Calculated properties

formula	space group	theory	remark	energy of mixing from Al2Si4O11 and Al2Sn4O11 in the P-1 structure [meV/atom]
Al2SnSi3O11	P1, No. 1	HSE06+D3(BJ)	doubtful: the cell and its end members may not have kept one structure	71.78